Computed values

Hg1 Mg1 O2 (R-3m); an optimally tuned hybrid (PBE-based); optimally tuned short-range exact-exchange fraction 25.1 %; spread Ω of the Wannier function used in the optimal tuning 0.93 Å²